With r²SCAN with spin–orbit coupling, we obtain for positive charge carriers (holes) in sanbornite (BaSi₂O₅) (remark: The holes are so heavy that they may hop rather than move in bands, which the calculation assumes) a thermopower at 900 K for a doping level of 1e+18 cm⁻³ of 865 uV/K, a thermopower at 900 K for a doping level of 1e+19 cm⁻³ of 667 uV/K, a thermopower at 900 K for a doping level of 1e+20 cm⁻³ of 468 uV/K and a thermopower at 900 K for a doping level of 1e+21 cm⁻³ of 272 uV/K.
Calculations on a sheet of Hf2ZrTiSe8 (C2/m) (3 layers) with r²SCAN+D3(BJ) yield a surface electron affinity χ of 5.36 eV.
With r²SCAN+rVV10, we obtain for BeO (10-10) grown on BaCO₃ (100) a W_sep of 1.16 J/m^2, a shortest interfacial contact distance of 1.69 Å and an interface dipole (ID) of 0.628 eV.
With GGA-PBEsol, we obtain for RbScGeBr₆(11-20) (P312) (14.0 Å film) a surface energy per unit area of 0.13 J/m^2.
Calculations on LiTiPtGa (P4/nmm) with LDA (VWN) yield a density of states N(E) averaged over approximately E_F ± 0.4 eV of 0.457 states/eV per atom.
With r²SCAN, we obtain for Ba₂TeCl₂ (P-3m1) a bulk modulus K of 31 GPa.
Calculations on NiRh₄Pt₅ (Pmmm) with r²SCAN with spin–orbit coupling yield a magnetocrystalline anisotropy constant of 1.92 MJ/m³ and a magneto-crystalline anisotropy energy E_MCA of 0.57 meV per magnetic atom.
With r²SCAN, we obtain for Pd₄Pt (R-3m) a net magnetic moment μ of 0.41 μB/atom.
Calculations on Sr on Bi's site in Sr2Bi2O5 (P21/m) (site 2e at 0.62 0.25 0.04) with r²SCAN with HSE06 band edges (remark: further charges may be stable) yield a (+/2+) defect level above the top of the valence band of 0.42 eV and a (+/2+) defect level below the bottom of the conduction band of 2.79 eV.
Calculations on zinc blende CdS (F-43m) (temperature: 300) with r²SCAN yield a κ_L along the highest-κ direction at room temperature (r2SCAN, BTE) of 15.16 W m-1 K-1, a directionally averaged lattice thermal conductivity κ_l at room temperature for a monoisotopic composition (Peierls–Boltzmann equation, r2SCAN) of 16.00 W m-1 K-1, a relative weight of four-phonon processes in the scattering of heat-conducting phonons at room temperature (r2SCAN Boltzmann transport) of 32.4 %, a phonon mean free path at 50% cumulative lattice thermal conductivity at room temperature (BTE, r2SCAN) of 168.5 nm, a κ_lat along the a axis at room temperature from the phonon Boltzmann equation in r2SCAN of 15.16 W m-1 K-1 and a phonon thermal conductivity along b at room temperature from r²SCAN Boltzmann transport calculations of 15.16 W m-1 K-1. When CdS (greenockite, P63mc) is measured, the thermal conductivity is 14 W/(m K) (in the basal plane).
With r²SCAN, we obtain for PtIn (P6₃/mmc) an interband contribution to ε_2 at 0.5 eV of 12, an interband contribution to ε_2 at 0.75 eV of 7.9, an interband contribution to ε_2 at 1 eV of 8.4, an interband contribution to ε_2 at 1.25 eV of 11, an interband contribution to ε_2 at 1.5 eV of 18 and an interband contribution to ε_2 at 2 eV of 14.
With r²SCAN+rVV10, we obtain for LiSrBi (Pnma) a volume per atom of 28.6 Å³ per atom.
With r²SCAN, we obtain for Co₃Al₂B₂(21-1) (P2/m) a surface energy per unit area of 1.81 J/m^2.
With HSE, we obtain for Tl₂FeTiO₆ (R3) a computed energy band gap of 0.24 eV.
Calculations on LaCuSiN (P4/nmm) with r²SCAN yield a C11 of 201 GPa, a C12 of 77.2 GPa, a C13 of 88.9 GPa, a C33 of 279 GPa, a C44 of 83.9 GPa and a C66 of 66.4 GPa.
With r²SCAN+rVV10, we obtain for beta-ReCl₄ a hydrostatic pressure coefficient of the energy gap of -61.0 meV/GPa, a computed band gap volume deformation potential of 0.94 eV, a computed rate of change of the minimum vertical gap with the natural logarithm of volume of 0.60 eV, a volume scaling exponent of the magnetic moment of 0.21 and a K of 15.5 GPa.